formula & space group & case & functional & result \\
\hline
Ir$_{9}$FeTi$_{2}$ & #123 & - & DFT-r2SCAN & absolute local spin moment on Fe including SOC 3.22 μB; total spin magnetization with SOC 3.23 μB per formula unit \\
Ti4CO & P2/m & - & MACE-MPA-0 (machine-learned potential) & lowest optical phonon frequency at Γ (imaginary shown as negative) 167.3 cm^-1 \\
Pd$_{6}$Ca$_{2}$Sb & #12 & - & DFT-r2SCAN & N(E$_{F}$) 0.45 per eV per atom \\
Ba2Pd2Zn & Immm & - & DFT-r2SCAN & hyperbolic bandwidth 0.00 eV; interband ε$_{2}$ averaged over 800–2500 nm 23 \\
CoGeTeO6 & P-31c & - & r2SCAN+U & largest phonon frequency in the Brillouin zone 741 cm^-1; DOS-weighted average phonon frequency ω$_{av}$ 414 cm^-1; Debye temperature Θ$_{D}$ based on the mean phonon frequency ⟨ω⟩ 794 K; width of the widest forbidden frequency range between phonon bands 17 cm^-1; phonon zero-point energy E$_{ZP}$ 77.0 meV per atom; c$_{v}$ at 298 K 0.448 J g⁻¹ K⁻¹ \\
BiAgCa$_{2}$S$_{4}$ & #42 & point defect Bi$_{Ca}$, at the defect's most favorable μ limit & r2SCAN with HSE06 band edges & defect formation energy at mid-gap 0.05 eV \\
Y3Rh2Sn3 & P-62m & - & DFT-r2SCAN & Y 4d orbital occupancy per atom 2.1; occupied Y 4d band center relative to the Fermi level -2.37 eV; Rh 4d orbital occupancy per atom 8.5; occupied Rh 4d band center relative to the Fermi level -2.22 eV; Sn 5s orbital occupancy per atom 1.4; occupied Sn 5s band center relative to the Fermi level -7.53 eV \\
YBa$_{2}$O$_{3}$Br & #129 & - & r2SCAN shifted to the HSE06 gap & threshold energy for direct absorption of 1 per micrometer 5.59 eV; calculated absorption onset relative to the band gap 0.63 eV; threshold energy for direct absorption of 10 per micrometer 6.18 eV; absorption coefficient at 589 nm from direct transitions 0.00 per μm; ideal solar cell efficiency for a 0.5 μm thick absorber with direct absorption only 0.0 % \\